Calculated properties

Crystal; Space group; System; Theory; Remark; Result
barium yttrium zinc oxide (BaY2ZnO5); Pnma, No. 62; -; r2SCAN; -; "electron polaron coupling constant α 3.04; stabilisation energy of the electron polaron 191 meV; Fröhlich coupling constant α for holes 3.32; hole polaron binding energy 208 meV; average longitudinal optical (LO) phonon energy 60 meV"
yttrium aluminum oxide (YAl3O6); C2/c, No. 15; -; r2SCAN; -; "⟨q_Bader⟩(Y) 2.28 e; ⟨q_Bader⟩(Al) 2.57 e; ⟨q_Bader⟩(O) -1.66 e"
Ca-La-Zn compound Ca2LaZn3; P4/mmm, No. 123; -; r2SCAN; -; net magnetic moment μ 0.03 Bohr magnetons per atom
Ta-V-Mo compound TaV5Mo6; Immm, No. 71; -; r2SCAN; -; "intensity reflection coefficient at 450 nm 56 %; intensity reflection coefficient at 550 nm 60 %; intensity reflection coefficient at 633 nm 59 %; intensity reflection coefficient at 650 nm 59 %"
copper indium aluminum selenide (Cu4In3AlSe8); P1, No. 1; -; r²SCAN with spin–orbit coupling; The undoped crystal's own electrons and holes change the coefficient by 10 μV/K or more up to 10¹⁹ per cm³ at 600 K and up to 10²⁰ at 900 K, and the second set's often at heavier doping and lower temperature too. Those values, of which some even have their sign reversed, hang on the gap, and on giving electrons and holes the same relaxation time. r2SCAN usually makes a gap too narrow. HSE06 gives these bands a gap of 1.01 eV; "undoped electrical conductivity over relaxation time along the best-conducting direction at room temperature 0.0046 ×10¹⁸ per Ω m s; undoped electrical conductivity over relaxation time along the best-conducting direction at 600 K 0.23 ×10¹⁸ per Ω m s; undoped electrical conductivity over relaxation time along the best-conducting direction at 900 K 1.0 ×10¹⁸ per Ω m s; undoped electrical conductivity normalised by relaxation time τ (second principal axis, 300 K) 0.0046 ×10¹⁸ per Ω m s; undoped electrical conductivity normalised by relaxation time τ (second principal axis, 600 K) 0.23 ×10¹⁸ per Ω m s; undoped electrical conductivity normalised by relaxation time τ (second principal axis, 900 K) 1.0 ×10¹⁸ per Ω m s"
copper titanium oxide (Cu2TiO4); P2, No. 3; -; r2SCAN; -; "maximum local magnetic moment 0.60 μ_B; magnetization 0.00 T; energy of the lowest non-ferromagnetic order relative to the ferromagnetic state -54 meV per magnetic atom"
Tl2CoMnCl6; P-1; -; r²SCAN+U shifted to the HSE06 gap; -; "direct-transition absorption onset at α = 1 × 10⁴ cm⁻¹ 4.05 eV; theoretical absorption onset energy minus bandgap 0.08 eV; direct-transition absorption onset at α = 10 × 10⁴ cm⁻¹ 4.64 eV; α_direct at λ = 589 nm 0.00 per μm; maximum theoretical PV efficiency for a 0.5-micrometer-thick absorber (direct absorption only) 0.0 %"
Ni-Cu-Al compound Ni2CuAl; P4/mmm, No. 123; -; HSE06; -; "elastic modulus C13 158.3 GPa; elastic modulus C33 212.4 GPa; elastic modulus C44 134.0 GPa; Poisson's ratio (Voigt–Reuss–Hill average) 0.304; longitudinal acoustic velocity (polycrystalline average) 6.052 km/s; transverse elastic wave velocity in the polycrystal 3.214 km/s"
AgPd2Rh3Se8; R3m; -; r2SCAN; -; "real relative permittivity (n² − k²) at 633 nm 7.3; imaginary permittivity ε″ at 633 nm 15"
NiAl on CdSe(10-10); -; -; r2SCAN; -; specific interfacial energy 1.27 J/m2
Ba-Au-Al compound Ba6Au2Al; Immm, No. 71; -; r2SCAN; -; density of electronic states at εF 0.77 per eV per atom
Pd(111) on a NaCl(110) (rock salt type) substrate; -; -; r²SCAN+rVV10 with HSE06 band edges; -; electron Schottky barrier 3.05 eV
Ca-Rh-In compound CaRhIn4; Pmma, No. 51; -; r2SCAN; -; "elastic stiffness C11 118 GPa; elastic stiffness C12 47.3 GPa; elastic stiffness C13 42.2 GPa; elastic stiffness C22 102 GPa; elastic stiffness C23 53.1 GPa; elastic stiffness C33 108 GPa"
CaGe2O5; P-1; Fe on Ge's site, site 1b at 0 0 0.5; r²SCAN with HSE06 band edges; -; emission bandwidth at room temperature for hole capture by a center of charge -1 0.65 eV
ZrMoSe3Te; P3m1; +0.5% biaxial strain in the (0001) plane; r²SCAN+rVV10; without LO-TO splitting; ω_max(Γ) 324 1/cm
yttrium silver silicide (YAgSi); P-62m, No. 189; electrons in the conduction band; r²SCAN with spin–orbit coupling; The undoped crystal's own electrons and holes change the coefficient by 10 μV/K or more up to 10²⁰ per cm³ at 300 K, up to 10²¹ at 600 K and up to 10²¹ at 900 K, and the second set's often at heavier doping and lower temperature too. Those values hang on the overlap, and on giving electrons and holes the same relaxation time. r2SCAN can close a real gap. HSE06 gives these bands no gap; "S (900 K, doping 1e+18 cm⁻³) -5 μV K⁻¹; S (900 K, doping 1e+19 cm⁻³) -6 μV K⁻¹; S (900 K, doping 1e+20 cm⁻³) -12 μV K⁻¹; S (900 K, doping 1e+21 cm⁻³) -38 μV K⁻¹"
CuAl2AsSe2; I-4m2, No. 119; (001) face, top layer half a layer of Cu, then Se, from the bulk band edges; HSE06; -; VBM depth below vacuum 5.39 eV
C16H14Cl2Cu2N2O2; P2_1/c, No. 14; -; r²SCAN+rVV10; -; "valence band effective density of states Nv at room temperature 1.6e+21 cm⁻³; energy offset between the first and second valence bands 0.00 eV"
C5H4N2O5Pb; P2_1/c, No. 14; -; r²SCAN+rVV10; -; "oxygen 2p occupation number per atom 4.8; band center ε_2p − E_VBM of occupied O states -3.22 eV; nitrogen 2p occupation number per atom 3.6; band center ε_2p − E_VBM of occupied N states -5.11 eV; hydrogen 1s occupation number per atom 0.5; band center ε_1s − E_VBM of occupied H states -7.33 eV"
thallium tungsten oxide (Tl6WO12); R-3, No. 148; shear strain of +4.5% between the [11-20] and [0001] directions; r2SCAN; -; theoretical band gap 0.51 eV
Ag2MgSiS4; Pmn2_1, No. 31; at the lattice parameters of Ag2CdSiS4; PBEsol; -; harmonic average of the effective mass of holes over crystal directions 1.004 m_0
Sc-Mn-Sn compound ScMn6Sn6; P6/mmm, No. 191; -; r2SCAN; -; "shear modulus μ 49.6 GPa; Young's modulus 119 GPa; Poisson's ratio 0.20; D_calc 7.41 g/cm3; bulk modulus under hydrostatic loading 63.8 GPa; universal elastic anisotropy index 0.10"
Cs3OCl; Pnma, No. 62; hole carriers; r²SCAN with spin–orbit coupling; The holes are so heavy that they may hop rather than move in bands, which the calculation assumes; "maximum PF/τ at room temperature 8.7 ×10¹⁰ W/(m K² s); maximum PF/τ at 600 K 10 ×10¹⁰ W/(m K² s); maximum PF/τ at 900 K 11 ×10¹⁰ W/(m K² s)"
Fe2TeSeS2; Pm, No. 6; biaxial ε∥ = +2%, (100) plane; PBEsol; -; "strain energy 9.906 meV/atom; mean in-plane normal stress in the tension-positive convention 5.141 GPa; electronic DOS in a window of about ±0.2 eV centered on the Fermi energy 0.261 states/eV per atom"
lithium palladium silicide (LiPd6Si4); P-6m2, No. 187; -; r2SCAN; -; average interband dielectric loss factor ε″ over the 800–2500 nm band 38
Cr-Ni-Rh compound CrNi3Rh12; P4/mmm, No. 123; -; r2SCAN; -; "Cr 3d PDOS at EF (states/eV/Cr atom) 0.68; Ni 3d PDOS at EF (states/eV/Ni atom) 0.73; Rh 4d PDOS at EF (states/eV/Rh atom) 0.90"
radium indium niobium oxide (Ra2InNbO6); Fm-3m, No. 225; -; r2SCAN; -; formation enthalpy -2.82 eV atom⁻¹
bismuth oxide (Bi4O7); P-1, No. 2; biaxial ε∥ = +2%, (001) plane; r2SCAN; -; "lowest zone-centre optic mode frequency (negative when imaginary) 41.28 1/cm; mean high-frequency relative permittivity 6.017; direction-averaged n(0) 2.453"
nickel carbide; R-3c, No. 167; (10-10) face, top layer Ni3C, then Ni3C; r2SCAN; -; work function 4.81 eV
Pd2Pt; Pnma; (210) surface; r²SCAN+rVV10; -; work function 5.46 eV
chalcopyrite ZnSnAs2; I-42d; at 600 K; r²SCAN+rVV10; -; "median phonon mean free path for heat conduction 100 nm; median speed of heat-carrying phonons 2.3 km/s; κ-weighted median phonon relaxation time 44 ps"
Ca6Si2O; Fm-3m; holes; r²SCAN with spin–orbit coupling; The undoped crystal's own electrons and holes change the coefficient by 10 μV/K or more up to 10¹⁹ per cm³ at 600 K and up to 10²⁰ at 900 K, and the second set's often at heavier doping and lower temperature too. Those values, of which some even have their sign reversed, hang on the gap, and on giving electrons and holes the same relaxation time. r2SCAN usually makes a gap too narrow. HSE06 gives these bands a gap of 0.73 eV; "S (600 K, doping 1e+18 cm⁻³) -290 μV K⁻¹; S (600 K, doping 1e+19 cm⁻³) 222 μV K⁻¹; S (600 K, doping 1e+20 cm⁻³) 389 μV K⁻¹; S (600 K, doping 1e+21 cm⁻³) 195 μV K⁻¹"